DFT results

r2SCAN+rVV10 gives the (010) facet of SnCa2Se4 (space group #65) an E_surf of 0.4 J/m². DFT-r2SCAN gives the (111) facet of USi3 (space group #221) an E_surf of 1.2 J/m².